1. Ra3CaO4 (Cmmm): PET-MAD-S 1.6+D3(BJ) (machine-learned potential) G_VRH 27.61 GPa, modulus of elasticity (Hill average) 73.59 GPa, VRH Poisson's ratio 0.333, longitudinal wave speed cL in a polycrystal 3.752 km/s, speed of sound (shear waves, polycrystal) 1.879 km/s, Debye temperature ΘD from the average sound velocity 228.3 K
2. CsMg4Sb3 (P4/mmm): DFT (PBEsol) Debye temperature ΘD from the average sound velocity 206.7 K